DFT results

Within DFT-PBEsol, trigonal Bi₂O₆Sr (P3̄1m) (at 12 GPa) is found to have a lowest optical phonon at the zone centre (negative if imaginary) of 64.60 cm⁻¹, a mean electronic relative permittivity of 4.594, a long-wavelength refractive index (mean over directions) of 2.143 and a birefringence (extraordinary less ordinary index) of -0.258.